Simulation summary

compound & space group & case & theory & S (300 K, doping 1e+18 cm⁻³) [μV K⁻¹] & S (300 K, doping 1e+19 cm⁻³) [μV K⁻¹] & S (300 K, doping 1e+20 cm⁻³) [μV K⁻¹] & S (300 K, doping 1e+21 cm⁻³) [μV K⁻¹] \\
\hline
Ba$_{2}$YNbO$_{6}$ & I4/m & negative charge carriers (e⁻) & r2SCAN+SOC & -665 & -467 & -271 & -94 \\
RbSmSe$_{2}$ & R-3m & p-type conduction & r2SCAN+SOC & 448 & 257 & 107 & 35 \\